Calculated properties

At the r²SCAN level, orthorhombic SrPd4As2 [Cmmm] shows a spectral position of the reflectivity minimum of 510 nm and a R_min at the reflectivity dip of 42 %.

At the strained cells' stresses (r²SCAN) level, monoclinic NaSr2Zr2TaN6 [C2/m] (temperature: 300, bands: hse06, carriers: electrons, doping: 19) shows a longitudinal elastic modulus (AMSET input) of 314 GPa.

At the r²SCAN level, ZnO [R3m] shows an rms displacement of Zn along c at 298 K of 0.089 Å, an rms thermal displacement of Zn atoms normal to the c axis at 298 K of 0.087 Å, an rms displacement of O along c at 298 K of 0.086 Å and an rms thermal displacement of O atoms normal to the c axis at 298 K of 0.084 Å.

At the r²SCAN+rVV10 level, monoclinic K2PuHfSe4 [P2/m] shows an atomic volume of 27.5 Å^3/atom.

According to r²SCAN, monoclinic Y(CH3ON)2(HCO2)3 [C2] has a vibrational free energy at 50 K of 184 meV per atom, a vibrational free energy at 100 K of 183 meV per atom, a vibrational free energy at 200 K of 174 meV per atom, a vibrational free energy at 298 K of 161 meV per atom, a vibrational free energy at 600 K of 98 meV per atom and a vibrational free energy at 1000 K of -26 meV per atom.

At the HSE level, a random mixed crystal of BaxSr1−xS3 (x = 0.733) [P-42_1m] shows a theoretical band gap of 2.50 eV.

At the r²SCAN level, trigonal BaZnO2 [P3_121] shows a mean optical dielectric constant of 3.90, an orientationally averaged static dielectric constant ε(0) of 13.4, a mean polar phonon frequency of 51 meV and a mean phonon energy of 31 meV.

At the r²SCAN and r²SCAN+rVV10 level, rhombohedral Ti3TeS8 [R-3m] (remark: has imaginary modes) shows a high-frequency dielectric constant of 14.6, an index of refraction of 3.82, a refractive index anisotropy (Δn) of 2.038, a sub-gap reflectivity R of 0.342, an electronic contribution to the polarizability of 49.9 Å³ per formula unit and a largest ωLO among the polar modes of 374 cm-1.

At the r²SCAN level, YMnFeGe2 [I-4m2] (remark: doubtful) shows a M_orb for the most magnetic atomic species of 0.013 μB.

At the rMS-RPBEl level, tetragonal ordered Mg0.75Zn0.25O [P4/mmm] shows an atomic volume of 9.8 Å^3/atom.

According to HSE, hexagonal YFeO3 [P6_3cm] has a max abs(m) in Fe atomic spheres of 3.91 μB and a max abs(m) in O atomic spheres of 0.12 μB.

According to r²SCAN, RuIn2 [P4/mmm] has a magnitude of CQ(In) of 530 MHz and a highest nuclear quadrupole resonance frequency of indium of 86.1 MHz.

According to r²SCAN, hexagonal LaPt4Cu [P-6m2] has a resistivity × MFP, worst axis of 20.0 ×10⁻¹⁶ Ω m².

According to r²SCAN+rVV10, triclinic C8H10N4O5 [P-1] has an energy separation between the two highest valence bands of 0.00 eV.

According to HSE, trigonal Cs3As2F9 [P-3m1] has a theoretical band gap of 4.80 eV.

According to r²SCAN, orthorhombic PdSnTe [Pca2_1] has an intensity reflection coefficient at 450 nm of 58 %, an intensity reflection coefficient at 550 nm of 58 %, an intensity reflection coefficient at 633 nm of 59 % and an intensity reflection coefficient at 650 nm of 59 %.